Simulation summary

## polar orthorhombic ZrO₂(110)/MgTiO₃(10-14)
r2SCAN+rVV10 results
work of interfacial separation: 2.16 J/m^2
d_min (film–substrate): 1.95 angstrom
interfacial dipole energy: -1.21 eV